Simulation summary

We ran the study of a defect in DD-RSH-CAM (with r2SCAN+rVV10's lattice and size correction) on a bismuth self-interstitial (Bi<sub>i</sub>) in Ba<sub>2</sub>CaBi<sub>2</sub> in Cmc2<sub>1</sub> and found that its DD-RSH-CAM donor ionization energy is 0.68 eV, its DD-RSH-CAM acceptor transition level of the defect relative to the valence band maximum is 0.79 eV and its depth of the deepest CTL from the closest band edge (DD-RSH-CAM functional) is 0.68 eV.